Computed values

Rb2CrSnBr6 (I4/mmm) | r2SCAN+U+rVV10 | shortest Cr–Br bond length: 2.55 angstrom | shortest Sn–Br bond length: 2.87 angstrom | shortest Rb–Br bond length: 3.88 angstrom
NaPb2IO6 (Fm-3m) | r2SCAN | shortest I–O bond length: 1.87 angstrom | shortest Na–O bond length: 2.21 angstrom | shortest Pb–O bond length: 2.89 angstrom
Y7Pt3 (P6_3mc) | r2SCAN | shortest Y–Pt bond length: 2.85 angstrom
BaCaPd8B2 (P6/mmm) | r2SCAN | shortest Pd–B bond length: 2.15 angstrom | Pd–Pd nearest-neighbor distance: 2.77 angstrom | shortest Ca–Pd bond length: 3.12 angstrom | shortest Ba–Pd bond length: 3.20 angstrom
Li2YIn (Fm-3m) | r2SCAN | shortest Li–In bond length: 2.96 angstrom | shortest Li–Y bond length: 2.96 angstrom
TaNi4Ga (C2/m) | r2SCAN | Ni–Ni nearest-neighbor distance: 2.53 angstrom | shortest Ni–Ga bond length: 2.54 angstrom | shortest Ta–Ni bond length: 2.54 angstrom
Rb3Pu2HfS6 (C2/m) | r2SCAN+rVV10 | shortest Hf–S bond length: 2.60 angstrom | shortest Pu–S bond length: 2.82 angstrom | shortest Rb–S bond length: 3.24 angstrom
Ta3Fe (P2_1/m) | r2SCAN | shortest Ta–Fe bond length: 2.44 angstrom
Ca2AmNbO6 (Pc) | r2SCAN | shortest Nb–O bond length: 1.97 angstrom | shortest Am–O bond length: 2.26 angstrom | shortest Ca–O bond length: 2.27 angstrom
MnTiGeO6 (P4_2nm) | r2SCAN+U | shortest Ge–O bond length: 1.88 angstrom | shortest Mn–O bond length: 1.89 angstrom | shortest Ti–O bond length: 1.92 angstrom
Ba2CaPt (Pnna) | r2SCAN | shortest Ca–Pt bond length: 2.87 angstrom | shortest Ba–Pt bond length: 3.08 angstrom
Cs2NaAlP2 (Ibam) | r2SCAN+rVV10 | shortest Al–P bond length: 2.44 angstrom | shortest Na–P bond length: 2.89 angstrom | shortest Cs–P bond length: 3.50 angstrom
Ba2NpAmO6 (Fm-3m) | r2SCAN | shortest Np–O bond length: 2.13 angstrom | shortest Am–O bond length: 2.28 angstrom | shortest Ba–O bond length: 3.12 angstrom
ScRuB2 (Pnma) | r2SCAN | B–B nearest-neighbor distance: 1.74 angstrom | shortest Ru–B bond length: 2.17 angstrom | shortest Sc–B bond length: 2.48 angstrom
FrAu (Pm-3m) | r2SCAN | shortest Fr–Au bond length: 3.76 angstrom
Sc12Co5Ga (Immm) | r2SCAN | Co–Co nearest-neighbor distance: 2.17 angstrom | shortest Sc–Co bond length: 2.51 angstrom | shortest Sc–Ga bond length: 2.96 angstrom
Mg5WRh6 (Immm) | r2SCAN | shortest W–Rh bond length: 2.58 angstrom | shortest Mg–Rh bond length: 2.63 angstrom
Na2CuCdF6 (P2_1/c) | r2SCAN+U | shortest Cu–F bond length: 1.93 angstrom | shortest Cd–F bond length: 2.17 angstrom | shortest Na–F bond length: 2.25 angstrom
Li4CdO3 (R-3m) | r2SCAN | shortest Li–O bond length: 1.96 angstrom | shortest Cd–O bond length: 2.36 angstrom
Rb5InI6 (C2/m) | r2SCAN+rVV10 | shortest In–I bond length: 3.54 angstrom | shortest Rb–I bond length: 3.62 angstrom
Cs2Tl2MgBr6 (C2/m) | r2SCAN+rVV10 | shortest Mg–Br bond length: 2.67 angstrom | shortest Tl–Br bond length: 3.17 angstrom | shortest Cs–Br bond length: 3.53 angstrom
(HBr)(HI) (Cm) | r2SCAN+rVV10 | shortest H–Br bond length: 1.46 angstrom | shortest H–I bond length: 1.64 angstrom
La5In4Ge (P4/mmm) | r2SCAN | La–La nearest-neighbor distance: 3.10 angstrom | shortest La–Ge bond length: 3.21 angstrom | shortest La–In bond length: 3.42 angstrom
Sc3RhIn2 (Cmmm) | r2SCAN | shortest Sc–Rh bond length: 2.71 angstrom | shortest Sc–In bond length: 2.93 angstrom
chalcopyrite NaPN2 (I-42d) | r2SCAN | shortest P–N bond length: 1.64 angstrom | shortest Na–N bond length: 2.40 angstrom
RuAl3 (Cmcm) | r2SCAN | shortest Ru–Al bond length: 2.53 angstrom
CaY2PtO6 (P2_1/c) | r2SCAN | shortest Pt–O bond length: 2.01 angstrom | shortest Ca–O bond length: 2.22 angstrom | shortest Y–O bond length: 2.24 angstrom
Co2O(PO4) (I4_1/amd) | r2SCAN | shortest P–O bond length: 1.53 angstrom | shortest Co–O bond length: 2.01 angstrom
Rh2GeAs (Pmc2_1) | r2SCAN | shortest Rh–As bond length: 2.44 angstrom | shortest Rh–Ge bond length: 2.45 angstrom
Ca6Ni2Ag (Immm) | r2SCAN | Ni–Ni nearest-neighbor distance: 2.29 angstrom | shortest Ca–Ni bond length: 2.88 angstrom | shortest Ca–Ag bond length: 3.08 angstrom
Hf2TiRh3 (Immm) | r2SCAN | shortest Ti–Rh bond length: 2.58 angstrom | shortest Hf–Rh bond length: 2.72 angstrom
Sr2Ru2Rh3B4 (Fmmm) | r2SCAN | shortest Ru–B bond length: 2.10 angstrom | shortest Rh–B bond length: 2.18 angstrom | shortest Sr–B bond length: 3.08 angstrom